{"compound": "Ga24AuB7N32", "space_group": "#1", "method": "HSE06", "volume of the conventional unit cell (Z = 1) [Å³]": 673.9, "volume per atom [Å³]": 10.53}
{"compound": "Na2TaNbO6 (sodium tantalum niobium oxide)", "space_group": "#146", "method": "MACE-MPA-0 (machine-learned potential)", "conventional cell volume (hexagonal axes, 30 atoms) [Å³]": 372.2}
{"compound": "CdTl2P2O7", "space_group": "#15", "method": "r2SCAN", "unit-cell volume [Å³]": 703.7, "number of formula units Z": 4}
{"compound": "NaCuMn3Se4 (sodium copper manganese selenide)", "space_group": "#31", "method": "r2SCAN", "volume of the unit cell [Å³]": 428.4, "number of atoms in the cell": 18}